According to DFT (LDA), P_C (site 2 of 2) in Ti₈C₃N₄ (#12) (on 1 of 6 sublattice sites) has an electronic density of states near the Fermi level (within about 0.4 eV) of 0.387 states/eV per atom.
According to DFT (r2SCAN), RbLiNb₂O₄ (#164) has a formation enthalpy of -2.38 eV/atom.
At the DFT (r2SCAN) level, Ba₄GaSbO₈ (#65) shows a computed smallest direct gap including spin–orbit coupling (SOC) of 3.37 eV.
According to r²SCAN+DMFT at 600 K with a fixed double counting, Hf₂Zr₂Mn₆InGa (#164) has a smaller of the magnetic-ion shares of the valence and conduction band edge states in DMFT, taken as 0 when no gap exists or a wide band sets it of 0.00 %.
According to DFT (r2SCAN), Sm₃TaO₇ (#20) (remark: signs depend on the cell's orientation) has a r41^ion of 0.58 pm/V, a r63^ion of -0.33 pm/V and a r52^ion of 0.05 pm/V.
At the DFT (r2SCAN) level, Ba₃Pd₂Zn₃ (#63) shows a product of resistivity and electron mean free path along the least favourable axis of 49.5 ×10⁻¹⁶ Ω m².
According to r²SCAN+rVV10 with HSE06 band edges, v_Sb in hexagonal GeSb₂Te₄ (at the chemical potential limit most favorable to the defect) has a defect formation energy E^f for a mid-gap Fermi level of -0.11 eV.
At the DFT (r2SCAN) level, NdCdGa (#189) shows a spectral reflectance R(λ) at 450 nm of 58 %, a spectral reflectance R(λ) at 550 nm of 59 %, a spectral reflectance R(λ) at 633 nm of 55 % and a spectral reflectance R(λ) at 650 nm of 54 %.